First-principles data

1. Ti2PbSrO6 (space group I-42m): SevenNet-l3i5+D3(BJ) (machine-learned potential) unit-cell volume (20 atoms) 242.2 Å³, volume per atom 12.11 Å³
2. NpB12 (space group Fm-3m): HISS unit-cell volume 410.7 Å³, number of atoms in the cell 52, volume per atom 7.898 Å³
3. Al3S4 (space group Cmmm): PET-MAD-S 1.6 (machine-learned potential) unit-cell volume (14 atoms) 243.8 Å³
4. InAuSb (space group P4/nmm): DFT-PBEsol unit-cell volume 147.1 Å³, number of atoms in the cell 6, volume per atom 24.51 Å³
5. SnS2 (space group P2_1/c): rVV10 unit-cell volume (Z = 4) 331.4 Å³, volume per atom 27.61 Å³
6. NbLiO3 (space group C2/m): DFT-r2SCAN unit-cell volume 472.1 Å³, number of formula units Z 8
7. ceria (CeO2): DFT-PBEsol unit-cell volume (Z = 4) 157.9 Å³
8. TaNb4 (space group I4/m): DFT-r2SCAN unit-cell volume 180.0 Å³, number of atoms in the cell 10
9. Ga2In2PSb3 (space group Cm): DFT-PBEsol unit-cell volume (16 atoms) 465.4 Å³
10. Ho3GaC (space group Pm-3m): DFT-r2SCAN unit-cell volume 111.1 Å³, number of formula units Z 1
11. In4BN2As3 (space group R3m): DFT-r2SCAN unit-cell volume (hexagonal axes, 30 atoms) 603.2 Å³
12. C15 LaRh2 (space group Fd-3m): DFT-r2SCAN unit-cell volume (24 atoms) 447.8 Å³